With r²SCAN, we obtain for Rh2Sb2Sr (#154) a unit cell volume of 368.8 Å³ and a number of formula units Z of 3.